| Crystal | Symmetry | Theory | Remark | Result |
|---|---|---|---|---|
| orthorhombic LaNi4Al | Cmmm, no. 65 | GGA-PBEsol | - | conventional cell volume 172.2 Å³; number of atoms in the cell 12 |
| FeB-type LaSi | - | revPBE+D3 | - | unit cell volume (Z = 4) 194.8 Å³ |
| tetragonal ZrTi2NbN4 | P4/mmm, no. 123 | SevenNet-0 (machine-learned potential) | - | unit cell volume 86.12 Å³; number of atoms in the cell 8 |
| tetragonal PNbS4 | I-4, no. 82 | PBE+D3(BJ) | - | volume of the conventional unit cell 281.2 Å³; number of atoms in the cell 12; volume per atom 23.43 Å³ |
| Ga2GeSb | Amm2 | r2SCAN+rVV10 | - | cell volume V 3899 Å³; number of formula units Z 40 |
| tetragonal Co3Ni3PdZn | P4mm, no. 99 | CHGNet 0.3.0 (machine-learned potential) | - | unit cell volume (8 atoms) 94.96 Å³; volume per atom 11.87 Å³ |
| orthorhombic Nb4VGe | Amm2, no. 38 | PET-MAD-S 1.6 (machine-learned potential) | - | cell volume 201.0 Å³; number of atoms in the cell 12 |
| W4Te3SSe4 | Pm | rev-vdW-DF2 | - | conventional cell volume 266.3 Å³; number of atoms in the cell 12 |
| tetragonal Rb2ZrBr5Cl | I4mm, no. 107 | r²SCAN | - | cell volume (Z = 2) 609.8 Å³; volume per atom 33.88 Å³ |
| monoclinic In2Ga2PAs2Sb | Pm, no. 6 | MACE-MPA-0 (machine-learned potential) | - | cell volume V 219.1 Å³; number of atoms in the cell 8 |
| zinc-blende AlP | F-43m, no. 216 | GFN1-xTB (tight binding) | - | unit-cell volume 171.9 Å³; number of formula units Z 4; volume per atom 21.49 Å³ |
| tetragonal LaNiO2 | P4/mmm, no. 123 | B3LYP | - | unit-cell volume (4 atoms) 54.56 Å³ |
| orthorhombic ordered Ta0.5Nb0.5N | Pmc21, no. 26 | PET-OMat-S (machine-learned potential) | - | conventional cell volume (8 atoms) 105.7 Å³ |
| tetragonal Ga3As2Bi | I-4m2, no. 119 | GGA-PBE | - | unit-cell volume 320.9 Å³; number of atoms in the cell 12; volume per atom 26.74 Å³ |
| BaSr2Hf6N9 | P-3m1 | r²SCAN | - | cell volume V (Z = 1) 244.1 Å³; volume per atom 13.56 Å³ |
| triclinic C8H9NSe | P-1, no. 2 | HSE06+D3(BJ) | doubtful: the cell isn't fully relaxed | volume of the conventional unit cell 395.8 Å³; number of formula units Z 2 |